First-principles data

MACE-MPA-0 (machine-learned potential) run on BaAl2PbO6 (P4/mmm, tetragonal) finished: conventional cell volume = 118.4 Å³, number of atoms in the cell = 10
DFT-PBEsol run on VSe (Cmcm, orthorhombic) finished: conventional cell volume (8 atoms) = 133.8 Å³, volume per atom = 16.73 Å³
vdW-DF-C09 run on ZnO (P63/mmc) (remark: doubtful: it relaxed to a cell whose proportions differ from the given one's by over 8%) finished: conventional cell volume (Z = 2) = 50.36 Å³
DFT (r2SCAN) run on ordered Mg0.5Cd0.5O (Pmmn, orthorhombic) finished: conventional cell volume (8 atoms) = 90.45 Å³
rVV10 run on Mg2Al2S2Se3 (P-3m1, trigonal) finished: conventional cell volume = 203.7 Å³, number of formula units Z = 1, volume per atom = 22.63 Å³
DFT (r2SCAN) run on RaSr2(O2)3 (P-1) finished: conventional cell volume = 140.0 Å³, number of atoms in the cell = 9
rev-vdW-DF2 run on SrSb2O4 (R-3m, rhombohedral) finished: conventional cell volume (hexagonal axes) = 387.8 Å³, number of atoms in the cell = 21
DFT-PBEsol run on BaRh3Cd2 (P6/mmm, hexagonal) finished: conventional cell volume = 119.3 Å³, number of formula units Z = 1
r2SCAN+U run on VP2O7 (C2/c, monoclinic) finished: conventional cell volume = 484.0 Å³, number of atoms in the cell = 40
DFT-PBEsol run on InGa5PAs5 (Pmm2, orthorhombic) finished: conventional cell volume = 276.8 Å³, number of atoms in the cell = 12
DFT (r2SCAN) run on DyPdZn (P-62m, hexagonal) finished: conventional cell volume (9 atoms) = 174.0 Å³
DFT (r2SCAN) run on Ho2O3 (C2/m, monoclinic) finished: conventional cell volume = 402.3 Å³, number of atoms in the cell = 30
DFT-PBEsol run on Rh3Ru5 (I-4m2, tetragonal) finished: conventional cell volume (Z = 2) = 214.4 Å³
hybrid DFT (HSE06) run on NaAgPtH6 (P312, trigonal) finished: conventional cell volume = 105.2 Å³, number of formula units Z = 1
DFT (r2SCAN) run on CaAgSF (Ibam) finished: conventional cell volume = 552.6 Å³, number of formula units Z = 8
DFT-PBEsol run on Ti4ZnCoN2 (Amm2, orthorhombic) finished: conventional cell volume (Z = 2) = 187.7 Å³